Formula & Symmetry & Functional & ρλ product along the least favorable axis [×10⁻¹⁶ Ω m²] \\
\hline
Y2CoSn2 & C2/m, no. 12 & DFT (r2SCAN) & 54.3 \\
BaCaRh2In4 & Amm2 & DFT (r2SCAN) & 30.9 \\